Mn2Fe4PdPtCo4 [C2/m] | rMS-RPBEl (remark: another spin order may be lower) | net moment per formula unit: 28.07 μB
B3O4Cl [I41] | PBE | magnetic moment: 0.00 μB/formula unit
intermetallic Ag4Ni4Bi [I4/mmm] | PBEsol | magnetic moment per formula unit: 0.16 μB
BaZn(CO3)2 [R3] | r2SCAN+rVV10 | net moment: 0.00 μB/formula unit
actinium palladium aluminum silicide AcPdAlSi2 [I4mm] | r2SCAN | total magnetic moment: 0.00 μB per formula unit
scandium indium nitride ScInN [P4/nmm] | r2SCAN | total spin moment: 0.00 μB per formula unit
europium gold germanide EuAu2Ge2 [I4/mmm] | LDA+U+SOC (remark: other calculations of this phase find no net moment) | total magnetic moment: 6.99 μB per formula unit
SnGeO4 [Cmmm] | HSE06 | magnetic moment: 0.00 μB per formula unit
skutterudite BaPt4Ge12 | r2SCAN | total magnetic moment per formula unit: 0.00 μB
Gd6Rh4Te15 [C2/m] | PBE+U (remark: another spin order may be lower) | total magnetic moment: 42.85 μB per formula unit
HfSi [Fm-3m] | r2SCAN | total spin moment per formula unit: 0.00 μB
Y2C3 [I-43d] | r2SCAN+rVV10 | total magnetic moment: 0.00 μB per formula unit